Simulation summary

Cd4SrO5 (I4/m) by DFT-r2SCAN → shear modulus 55 GPa, Young's modulus 145 GPa
Ca9C2Sb2Te (P-3m1) by DFT-r2SCAN → shear modulus 34 GPa, Young's modulus 80 GPa
SrZrP2O8 (P-3m1) by DFT-r2SCAN → shear modulus 45.4 GPa, Young's modulus 114 GPa, Poisson ratio 0.26, density 3.63 g/cm³, hydrostatic bulk modulus 71.9 GPa, universal anisotropy index 1.3
Ag2Ca3Ba2 (C2/m) by DFT-r2SCAN → shear modulus 8.2 GPa, Young's modulus 21.4 GPa, Poisson ratio 0.31, density 3.73 g/cm³, hydrostatic bulk modulus 18.8 GPa, universal anisotropy index 0.93
samarium oxyfluoride (Pnma) by DFT-r2SCAN → shear modulus 50.0 GPa, Young's modulus 134 GPa, Poisson ratio 0.34, density 7.76 g/cm³, hydrostatic bulk modulus 133 GPa, universal anisotropy index 0.21 [lab value: SmOF (phase not stated): density 7.17 g/cm³]
SrZnSnP2O8 (P-1) by DFT-r2SCAN → shear modulus 25.5 GPa, Young's modulus 63.8 GPa, Poisson ratio 0.25, density 4.11 g/cm³, hydrostatic bulk modulus 38.1 GPa, universal anisotropy index 1.2
Ga2In6Sr3BaGe15 (R3) by DFT-r2SCAN → shear modulus 26 GPa, Young's modulus 66 GPa
Mn2Fe2Tc2O9 (P-3c1) by DFT-r2SCAN → shear modulus 72 GPa, Young's modulus 191 GPa
Ni2YLaGe2 (P-3m1) by DFT-r2SCAN → shear modulus 36.1 GPa, Young's modulus 96.3 GPa, Poisson ratio 0.34, density 6.83 g/cm³, hydrostatic bulk modulus 93.4 GPa, universal anisotropy index 0.50
L12 PtCo3 by DFT-r2SCAN → shear modulus 101 GPa, Young's modulus 260 GPa, Poisson ratio 0.29, density 12.6 g/cm³, hydrostatic bulk modulus 208 GPa, universal anisotropy index 2.0
Ca2YMn3O9 (Pnma) by r2SCAN+U → shear modulus 84 GPa, Young's modulus 218 GPa
IrNi2Cr (P4/mmm) by DFT-r2SCAN → shear modulus 126 GPa, Young's modulus 318 GPa, Poisson ratio 0.26, density 12.5 g/cm³, hydrostatic bulk modulus 224 GPa, universal anisotropy index 0.57
AlRu3Nb2 (P4/mmm) by DFT-r2SCAN → shear modulus 92.3 GPa, Young's modulus 246 GPa, Poisson ratio 0.33, density 9.54 g/cm³, hydrostatic bulk modulus 241 GPa, universal anisotropy index 0.12
Co2TmSi2 (I4/mmm) by DFT-r2SCAN → shear modulus 111 GPa, Young's modulus 272 GPa, Poisson ratio 0.23, density 8.11 g/cm³, hydrostatic bulk modulus 165 GPa, universal anisotropy index 0.14
ZnMg16Ba2 (R3m) by DFT-r2SCAN → shear modulus 21.9 GPa, Young's modulus 53.8 GPa, Poisson ratio 0.23, density 2.44 g/cm³, hydrostatic bulk modulus 32.9 GPa, universal anisotropy index 0.13
Ta4Li2O11 (R-3c) by DFT-r2SCAN → shear modulus 52.7 GPa, Young's modulus 143 GPa, Poisson ratio 0.36, density 7.43 g/cm³, hydrostatic bulk modulus 170 GPa, universal anisotropy index 4.2